DFT results

## Sc-Ir-Co-Ga compound ScIrCoGa (F-43m, No. 216)
GGA-PBEsol results
wavenumber of the lowest-lying optical phonon at the Brillouin zone centre (negative if imaginary): 177.3 cm^-1

## S3SeSnW (Imm2, No. 44)
MACE-MPA-0 (machine-learned potential) results
wavenumber of the lowest-lying optical phonon at the Brillouin zone centre (negative if imaginary): 40.49 cm^-1

## SrYAu2Zn2 (P-3m1)
PET-OMat-S (machine-learned potential) results
wavenumber of the lowest-lying optical phonon at the Brillouin zone centre (negative if imaginary): 56.13 cm^-1

## ZrVI6 (P-31m), at 4 GPa
r2SCAN+D3(BJ) results
remark: not the ground state
wavenumber of the lowest-lying optical phonon at the Brillouin zone centre (negative if imaginary): 66.41 cm^-1

## cobalt arsenide Co5As (Cmmm, No. 65)
MACE-MPA-0 (machine-learned potential) results
wavenumber of the lowest-lying optical phonon at the Brillouin zone centre (negative if imaginary): 109.2 cm^-1

## VCoSi (F-43m), +2.4% biaxial strain in the (001) plane
LDA results
wavenumber of the lowest-lying optical phonon at the Brillouin zone centre (negative if imaginary): 286.4 cm^-1

## Hg6S5Se (P3m1)
GGA-PBEsol results
wavenumber of the lowest-lying optical phonon at the Brillouin zone centre (negative if imaginary): 16.56 cm^-1
average lattice thermal conductivity at room temperature: 0.823 W/(m·K)
in-plane (⊥ c) lattice thermal conductivity at room temperature: 0.834 W/(m·K)
lattice thermal conductivity parallel to c (300 K): 0.800 W/(m·K)
isotropic average of the lattice thermal conductivity tensor at room temperature in the absence of isotopic disorder: 0.825 W/(m·K)

## Sr-Mg-Zn compound Sr2MgZn (P4/mmm, No. 123), shear strain of +2.25% between the [100] and [001] directions
PET-OMat-S (machine-learned potential) results
wavenumber of the lowest-lying optical phonon at the Brillouin zone centre (negative if imaginary): 73.45 cm^-1

## niobium vanadium carbide Nb4V2C3 (P31m, No. 157)
GGA-PBEsol results
wavenumber of the lowest-lying optical phonon at the Brillouin zone centre (negative if imaginary): 166.9 cm^-1
ab-plane electron-phonon resistivity at room temperature: 47.02 uOhm cm
phonon-limited resistivity along the c axis at room temperature: 41.22 uOhm cm
total EPC strength λ: 0.390
electronic mean free path at room temperature: 5.413 nm

## Sr-Ca-Ga compound SrCa2Ga3 (P4/mmm, No. 123)
PET-OMAD-S (machine-learned potential) results
wavenumber of the lowest-lying optical phonon at the Brillouin zone centre (negative if imaginary): 66.64 cm^-1

## barium calcium bismuth fluoride BaCaBiF (P4/nmm, No. 129)
LDA results
wavenumber of the lowest-lying optical phonon at the Brillouin zone centre (negative if imaginary): 46.20 cm^-1

## As2Au3H3La3Sb (R3, No. 146)
HSE06 results
wavenumber of the lowest-lying optical phonon at the Brillouin zone centre (negative if imaginary): 53.12 cm^-1

## Ba4BiTeSBr (I-4m2)
MACE-MPA-0 (machine-learned potential) results
wavenumber of the lowest-lying optical phonon at the Brillouin zone centre (negative if imaginary): 33.86 cm^-1

## HgZn4S5 (I-4)
GGA-PBEsol results
wavenumber of the lowest-lying optical phonon at the Brillouin zone centre (negative if imaginary): 56.27 cm^-1
mean electronic dielectric constant ε_∞: 6.771
mean long-wavelength refractive index: 2.602

## mercury zinc telluride HgZnTe2 (I-42d, No. 122), under 4.5 GPa pressure
r²SCAN results
wavenumber of the lowest-lying optical phonon at the Brillouin zone centre (negative if imaginary): 16.97 cm^-1

## AsGeO6V (P312, No. 149)
GGA-PBEsol results
wavenumber of the lowest-lying optical phonon at the Brillouin zone centre (negative if imaginary): -158.4 cm^-1